DFT results

| Compound | Symmetry | Case | expt. | Method | Theoretical bandgap energy [eV] |
|---|---|---|---|---|---|
| rhombohedral BaTiO₃ | - | - | BaTiO3 (perovskite, P4mm): band gap = 3.3 eV (approximate) | HSE06 hybrid DFT | 4.0 |
| Cs3Cr2H9 | P63/mmc | - | - | HSE06 hybrid DFT | 4.8 |
| LiPdF₅ | C2/c | - | - | HSE06 hybrid DFT | 2.4 |
| sinoite (Si₂N₂O) | - | - | - | HSE06 hybrid DFT | 6.6 |
| La₂N₂Te | C2/c | - | - | HSE06 hybrid DFT | 1.3 |
| RbMgCl₃ | Pm3̄m | - | - | rev-vdW-DF2 | 3.8 |
| Ga₂AlN₂As | P3m1 | - | - | GGA-PBEsol | 0.0 |
| RbAsS₃ | Immm | on the lattice of CsAsS3 | - | HSE06 hybrid DFT | 2.7 |
| PdNb₂S₆ | C2/m | +2.4% biaxial strain in the (010) plane | - | r2SCAN meta-GGA | 0.0 |
| InAl₂P₂N | Imm2 | - | - | WC | 0.8 |
| NbBO4 | I41/amd | - | - | HSE06 hybrid DFT | 4.3 |
| rock-salt YAs | Fm-3m | - | - | r2SCAN meta-GGA | 0.0 |
| BaNbV₂O₈ | P3̄m1 | - | - | r²SCAN+U | 0.0 |
| Ba₃Sb₄O | P2₁/c | - | - | r²SCAN+rVV10 | 0.5 |
| Cs4Pa3PuS12 | Im-3m | - | - | r²SCAN+rVV10 | 0.2 |
| HfZrCu₂ | P4mm | on the lattice of HfZrAg2 | - | LAK | 0.0 |
| TiPt₂S₆ | P3̄1m | - | - | r2SCAN meta-GGA | 0.9 |
| Ba₄PI₄Br | C2/m | -1.6% biaxial strain in the (100) plane | - | revPBE0 | 3.1 |
| Ce3Au3Bi4 | I-43d | - | - | HSE06 hybrid DFT | 0.8 |
| TcAlGe | I4mm | - | - | r2SCAN meta-GGA | 0.5 |
| Ba₂ZnF₈ | C2/m | - | - | HSE06 hybrid DFT | 2.0 |
| Zr₂TiCu | P4/mmm | +2% biaxial strain in the (100) plane | - | HSE06 hybrid DFT | 0.0 |